{"compound": "tetragonal CuAl3 intermetallic", "space_group": "P4/mmm", "method": "r²SCAN", "unit cell volume [Å³]": 58.24, "number of formula units Z": 1, "volume per atom [Å³]": 14.56}